Calculated properties

Compound; Symmetry; Method; Result
FeSbO₄; I4̄m2; r²SCAN; "AFM–PM transition temperature T_N 336 K; magnetic ordering temperature in the mean-field approximation 841 K; Curie-Weiss temperature θ_CW -894 K; spin wave (SW) bandwidth W_SW 92 meV; spin-wave velocity v_sw (maximum) 38 km s⁻¹"
Tl₂TcBr₂Cl₄; I4/mmm; r2SCAN+rVV10; "AFM–PM transition temperature T_N 18 K; magnetic ordering temperature in the mean-field approximation 34 K; Curie-Weiss temperature θ_CW -87 K; spin wave (SW) bandwidth W_SW 10 meV; spin-wave velocity v_sw (maximum) 7.9 km s⁻¹; min. magnon speed 1.9 km s⁻¹"